NaCuSe3 (C2/c) by r2SCAN -> imaginary dielectric function ε2 (interband only) at 3 eV 4.9, imaginary dielectric function ε2 (interband only) at 5 eV 3.9
C12H9Cl2CuN3S (Cc) by r2SCAN+rVV10 -> valence-band effective DOS at 300 K 2.2e+20 per cm³, splitting between the top valence band and the next same-spin band 0.19 eV, absolute VBM↑–VBM↓ separation 0.02 eV
Rb2KNaBr4 (P2/m) by r2SCAN+rVV10 -> EFG tensor eigenvalue Vzz for K 0.75 ×10²¹ V/m², K-site field-gradient asymmetry parameter 0.66, magnitude of CQ(K) 1.10 MHz, highest K NQR frequency 0.588 MHz, EFG tensor eigenvalue Vzz for Na 0.174 ×10²¹ V/m², Na-site field-gradient asymmetry parameter 0.13
B6NP5 (P3m1) by r2SCAN-L -> calculated Eg 0.9 eV